First-principles data

| Compound | Symmetry | Theory | Bare Drude plasma energy [eV] | Lowest of the three principal unscreened plasma energies [eV] | Energy of the lowest plasmon mode [eV] | Plasmonic quality factor −ε_1/ε_2 at 633 nm | Absorptance averaged over the solar spectrum in the opaque limit [%] | VLT (10 nm film) [%] |
|---|---|---|---|---|---|---|---|---|
| Zn8CuPt2 | Immm, No. 71 | r2SCAN | 6.46 | 5.85 | 13.85 | 0.80 | 28 | 28 |